Computed values

cubic indium aluminum phosphide (InAl3P4) (space group No. 215) / HSE / theoretical band gap: 2.41 eV
orthorhombic magnesium cadmium oxide (Mg3CdO4) (space group No. 44), same cell size and shape as Mg3ZnO4 / GGA-PBEsol / theoretical band gap: 1.97 eV
monoclinic manganese platinum oxide (MnPtO4) (space group No. 12) / mBJ / theoretical band gap: 1.69 eV
orthorhombic strontium nickel phosphide (Sr3NiP2) (space group No. 62) / HSE / theoretical band gap: 0.56 eV
monoclinic Cs3RbK2Au3Cl3 (space group No. 8) / HSE / theoretical band gap: 3.28 eV
V2MoRuN2 (space group C2) / optPBE-vdW / theoretical band gap: 0.00 eV
triclinic C10H2F4O2S (space group No. 2) / HSE / theoretical band gap: 4.15 eV
orthorhombic cesium mercury iodide (Cs2HgI) (space group No. 63) / GGA-PBEsol / theoretical band gap: 0.00 eV
tetragonal barium manganese germanide (BaMnGe) (space group No. 129), -1% equibiaxial strain in (100) / r2SCAN+rVV10 / theoretical band gap: 0.00 eV
trigonal SiBi4Te7 (space group No. 164), external pressure of 2 GPa / r2SCANh / theoretical band gap: 0.86 eV
monoclinic TlBi(CO3)2 (space group No. 4) / HSE / theoretical band gap: 4.79 eV
36H-SiC (space group P3m1) / HSE / theoretical band gap: 2.73 eV; vs expt.: SiC (6H): band gap 3.0 eV (indirect, approximate)
Ba3Pb2(BO3)3Br (space group C2221) / r²SCAN / theoretical band gap: 3.70 eV
orthorhombic LuHfNO2 (space group No. 74), external pressure of 2.5 GPa / HSE06@PBE / theoretical band gap: 1.88 eV
orthorhombic copper mercury gallium telluride (CuHg2GaTe4) (space group No. 31) / HSE / theoretical band gap: 0.63 eV
rhombohedral SrEu2(PO4)2 (space group No. 166) / r²SCAN / theoretical band gap: 1.53 eV